## Tm3Rh4Ge13 (Pm-3n)
r²SCAN results
unit cell volume: 708.0 Å³
number of atoms in the cell: 40

## AlGa₅N₆ (#156)
GFN1-xTB (tight binding) results
unit cell volume: 154.3 Å³
number of formula units Z: 1
volume per atom: 12.86 Å³

## PbLuCuTe₃ (#63)
r2SCAN+rVV10 results
unit cell volume (Z = 4): 670.6 Å³

## BaSrCaLaTe₄ (#10)
HSE12s results
unit cell volume (8 atoms): 290.6 Å³

## YOs₂Si₂ (#139)
GGA-PBEsol results
unit cell volume (Z = 2): 164.1 Å³
volume per atom: 16.41 Å³

## Ba₃Si₄P₆ (#11)
r²SCAN results
unit cell volume (Z = 2): 633.6 Å³

## SrNi₄CuSi₃ (#63)
r²SCAN results
unit cell volume: 513.0 Å³
number of atoms in the cell: 36

## GaAl6N7 (R3m)
GGA-PBEsol results
unit cell volume (hexagonal axes, Z = 3): 445.6 Å³

## Mg2Cu6B (Fm-3m)
HSE results
unit cell volume: 464.1 Å³
number of atoms in the cell: 36

## Al2O3 (Pnma)
SevenNet-0 (machine-learned potential) results
unit cell volume: 168.1 Å³
number of formula units Z: 4

## Co₃PtNi₄ (#123)
r²SCAN results
unit cell volume (8 atoms): 90.87 Å³

## Na₈CdPdSc₄O₁₂ (#2)
r2SCAN+rVV10 results
unit cell volume: 320.3 Å³
number of formula units Z: 1

## MgCd₂HgSSe₃ (#6)
HSE results
unit cell volume (8 atoms): 220.1 Å³
volume per atom: 27.51 Å³

## ZrTi (#51)
r²SCAN results
unit cell volume: 81.52 Å³
number of atoms in the cell: 4
volume per atom: 20.38 Å³

## CdSnTe₂ (#123)
GGA-PBEsol results
unit cell volume: 115.7 Å³
number of atoms in the cell: 4

## BaIrH₆ (#166)
HSE results
unit cell volume (hexagonal axes): 290.7 Å³
number of atoms in the cell: 24